Task: estimate the GGA-PBE result for Mn2LaBaSb4 (I4mm).
Answer: total magnetic moment per formula unit 0.00 μB

Q: What does r2SCAN+D3(BJ) give for perovskite VRbF3?
A: The total magnetic moment per formula unit is 0.00 μB.

Q: What does r2SCAN+rVV10 give for C3H6MnN4O4 (Pca21)?
A: The total magnetic moment per formula unit is 0.00 μB.

Task: estimate the DFT-LDA result for CoZnSe2 (P-4m2) (remark: not the ground state).
Answer: total magnetic moment per formula unit 2.55 μB

Task: estimate the r²SCAN result for Sn4InSr (Immm).
Answer: total magnetic moment per formula unit 0.00 μB

Task: estimate the r²SCAN result for SnMn2La2O9 (C2/m) (remark: another spin order may be lower).
Answer: total magnetic moment per formula unit 6.01 μB

Q: What does r²SCAN give for Cr3CdMgO8 (P63mc) (remark: another spin order may be lower)?
A: The total magnetic moment per formula unit is 6.01 μB.

Task: estimate the WC result for In3Ir4Fe (P4/mmm) (remark: another spin order may be lower).
Answer: total magnetic moment per formula unit 4.15 μB

Task: estimate the r²SCAN result for Co3NiAg4Cu8 (P3m1) (remark: another spin order may be lower).
Answer: total magnetic moment per formula unit 6.85 μB

Task: estimate the LDA+SOC result for La2CrRu3P4 (P-4m2) (remark: another spin order may be lower).
Answer: total magnetic moment per formula unit 2.41 μB

Q: What does HSE06+D3 give for CrO2H (R3m)?
A: The total magnetic moment per formula unit is 0.00 μB.

Q: What does HSE06+D3 give for CrO(PO4) (P4/n) (remark: the magnetic order is undecided)?
A: The total magnetic moment per formula unit is 1.00 μB.